Task: estimate the MS0 result for Rb₃K₃OTe₂ (space group Fmm2).
Answer: Rb₆OTe₂–K₆OTe₂ mixing energy (Fm3̄m endmembers as reference) 4.017 meV per atom